Computed values

1. CoNiCu in I4mm: DFT (PBEsol) unit-cell volume 64.24 Å³, number of atoms in the cell 6, volume per atom 10.71 Å³
2. NiAs-type nickel bismuthide: r2SCAN meta-GGA unit-cell volume 76.92 Å³, number of atoms in the cell 4, volume per atom 19.23 Å³
3. Ga$_3$AsSb$_2$ in I$\bar{4}$m2: optB88-vdW unit-cell volume (Z = 2) 340.5 Å³, volume per atom 28.38 Å³
4. VP4 in C2/m: MACE-MPA-0 (machine-learned potential) unit-cell volume (Z = 2) 149.0 Å³
5. Ga$_2$BN$_2$Sb in P3m1: r2SCAN+rVV10 unit-cell volume 83.54 Å³, number of atoms in the cell 6, volume per atom 13.92 Å³
6. LaIrSi in P213: DFT (PBEsol) unit-cell volume (12 atoms) 257.3 Å³
7. Y10ZnIn in I4/mmm: r2SCAN meta-GGA unit-cell volume (Z = 2) 737.4 Å³, volume per atom 30.73 Å³
8. In$_5$GaN$_4$As$_2$ in P1: r2SCAN meta-GGA unit-cell volume (12 atoms) 218.1 Å³, volume per atom 18.18 Å³
9. B2 cesium bromide: HSE06 hybrid DFT unit-cell volume (2 atoms) 82.79 Å³, volume per atom 41.40 Å³
10. Cu$_3$BiTe$_4$ in Fmm2: DFT (PBEsol) unit-cell volume 891.6 Å³, number of formula units Z 4
11. HgAl$_2$Te$_4$ in I$\bar{4}$2m: HSEsol unit-cell volume (14 atoms) 437.4 Å³
12. Mn$_2$FeIr$_2$CoGa$_2$ in P$\bar{4}$m2: r2SCAN meta-GGA unit-cell volume (8 atoms) 106.0 Å³
13. Ta2Al in I4/mmm: r2SCAN meta-GGA unit-cell volume (6 atoms) 103.8 Å³, volume per atom 17.30 Å³
14. AsOF in P2$_1$/c: r2SCAN+D3(BJ) unit-cell volume 189.3 Å³, number of atoms in the cell 12
15. AuAg in P2$_1$/m: HSE06 hybrid DFT unit-cell volume (4 atoms) 70.51 Å³, volume per atom 17.63 Å³
16. Na$_2$MgSeS in I2$_1$2$_1$2$_1$: DFT (PBEsol) unit-cell volume (Z = 4) 521.0 Å³, volume per atom 26.05 Å³
17. MgAg$_{14}$Sn in P4/mmm: r2SCAN meta-GGA unit-cell volume 283.0 Å³, number of formula units Z 1, volume per atom 17.69 Å³
18. strontium thiogallate in Fddd: r2SCAN+rVV10 unit-cell volume 5206 Å³, number of formula units Z 32
19. rock-salt ytterbium monoselenide in Fm$\bar{3}$m: LAK unit-cell volume 206.6 Å³, number of formula units Z 4
20. zinc-blende magnesium telluride: DFT (PBE) unit-cell volume (8 atoms) 275.9 Å³, volume per atom 34.49 Å³
21. iron borate in Pnma: r2SCAN+U unit-cell volume (20 atoms) 185.6 Å³
22. ReNi$_2$Zn in Pmmm: DFT (PBE) unit-cell volume (Z = 1) 50.44 Å³
23. PtAuF$_6$ in P$\bar{1}$: r2SCAN meta-GGA unit-cell volume 223.5 Å³, number of atoms in the cell 16, volume per atom 13.97 Å³
24. Pb$_2$SbI in R$\bar{3}$m: SCAN+rVV10 unit-cell volume (hexagonal axes, Z = 3) 421.3 Å³